First-principles data

Task: estimate the PBEsol result for Ga2CS (space group I-42d, tetragonal) (on the lattice of Al2CS).
Answer: Debye temperature (elastic) 494.3 K

Task: estimate the r2SCAN result for SrScS2 (space group R-3m, rhombohedral).
Answer: Debye temperature (elastic) 433.8 K

Task: estimate the r2SCAN result for ZnGaSnBi3 (space group Imm2, orthorhombic).
Answer: Debye temperature (elastic) 167.7 K

Task: estimate the PBEsol result for Mo2SiP (space group P4mm).
Answer: Debye temperature (elastic) 620.1 K

Q: What does PBEsol give for LiRuCl6 (space group P-1, triclinic)?
A: The Debye temperature (elastic) is 232.8 K.

Q: What does PBEsol give for HgSbAs (space group P3m1)?
A: The Debye temperature (elastic) is 160.3 K.

Q: What does PBEsol give for BaCaPd (space group P21/m, monoclinic)?
A: The Debye temperature (elastic) is 149.5 K.

Task: estimate the PBEsol result for CsLiSe (space group P4/nmm).
Answer: Debye temperature (elastic) 188.5 K

Q: What does PET-OMAD-S (machine-learned potential) give for B7N3P3As (space group Imm2)?
A: The Debye temperature (elastic) is 1090 K.

Q: What does PBEsol give for HfTa3SiC2 (space group Cmcm)?
A: The Debye temperature (elastic) is 407.3 K.

Q: What does PBEsol give for Y2PdAg (space group P4/mmm, tetragonal)?
A: The Debye temperature (elastic) is 235.5 K.

Q: What does PET-MAD-S 1.6 (machine-learned potential) give for La6Pt4CuAuIn6 (space group P-62m, hexagonal)?
A: The Debye temperature (elastic) is 225.0 K.

Q: What does PBEsol give for Y2SH4 (space group R-3m, rhombohedral)?
A: The Debye temperature (elastic) is 564.7 K.